First-principles data

Formula	Space group	Functional	Permittivity at 633 nm (ε1)	Permittivity at 633 nm (ε2)
ordered TiCuGe0.5Si0.5As	No. 115	r²SCAN	6.4	19
AuGeS	No. 29	r²SCAN	6.9	24
Zr5Zn3	No. 123	r²SCAN	4.6	26
MgPd6Pt5	No. 65	r²SCAN	-19	19
Pd4GeSe8	No. 166	r²SCAN	-3.8	23
Zr2Cu3Zn4	No. 69	r²SCAN	-4.9	28
HfNi2Pd	P4/mmm	r²SCAN	17	43
vasilite (Pd16S7)	-	r²SCAN	1.2	13
MoCr2MnAl2	P4mm	r²SCAN	13	25
Sc2HfAg	No. 123	r²SCAN	-7.2	18
Mg5In4	No. 139	r²SCAN	-37	21
BaRhPdSn2	No. 129	r²SCAN	-7.4	12
Sc2GeN	No. 166	r²SCAN	-2.4	18
Ba3Ga2Sb4	No. 12	r2SCAN+rVV10	9.8	13
Ti4CN	No. 10	r²SCAN	4.2	17
Au6ZnIn	P4/mmm	r²SCAN	-11	10
Hf3Zr3ZnSb2	No. 189	r²SCAN	3.8	19
Ta2Ga	No. 140	r²SCAN	8.1	24
Yb2Pd2Cd	No. 127	r²SCAN	-7.4	16
Pd4Au3Al2	No. 12	r²SCAN	-7.9	13
ZrCo6Ge6	P6/mmm	r²SCAN	5.2	17
InGa2Sn	No. 63	r²SCAN	-43	30
Ba2AgZn3Bi4	No. 115	r2SCAN+rVV10	7.6	20
BaZn5Ga7	No. 44	r²SCAN	-33	31
TaV2PtN	No. 123	r²SCAN	8.4	25
TiCoPt2	No. 139	r²SCAN	15	34
YbSi3	No. 139	r²SCAN	-2.6	33
LaY3Mg2	No. 123	r²SCAN	-3.8	19
Mg2Ir5SnSi2	No. 127	r²SCAN	-3.8	14
Ba3Pb5	Cmcm	r²SCAN	2.1	23
ScMgRhPd	No. 216	r²SCAN	-7.6	12
Mg3IrAg	Cmcm	r²SCAN	-9.1	12